When Y$_2$TiInN (No. 123) (at the lattice parameters of Y$_2$HfInN) is calculated with PBEsol+DMFT, the γ$_{el}$ is 26.080 mJ/(mol K²).
We ran PBEsol+DMFT on MgMoAu$_2$ (No. 123) (at the lattice parameters of MgMoIr$_2$) and found that its γ$_{el}$ is 4.104 mJ/(mol K²).
When ordered ScHf$_{0.5}$Zr$_{0.5}$ (No. 25) is calculated with DFT-r2SCAN, the energy above hull (E$_{hull}$) is 83 meV per atom, the cohesion energy is 4.96 eV per atom, the D(E$_F$) is 1.26 per eV per atom, the bare linear specific-heat coefficient γ$_b$ is 5.96 mJ/(mol K²), the mass density is 6.29 g/cm^3 and the ΔE$_f$ with SOC is 0.067 eV per atom.
When La$_5$Ni$_2$Sb (No. 140) is calculated with DFT-r2SCAN, the energy above hull (E$_{hull}$) is 43 meV per atom, the cohesion energy is 4.45 eV per atom, the D(E$_F$) is 0.89 per eV per atom, the bare linear specific-heat coefficient γ$_b$ is 16.80 mJ/(mol K²), the mass density is 6.83 g/cm^3 and the ΔE$_f$ with SOC is -0.517 eV per atom.